DFT results

At the PBEsol level, Mg2GeO4 (space group C2/m, no. 12) (in the unit cell of Mg2SnO4) shows an extinction coefficient at 589 nm of 0.000.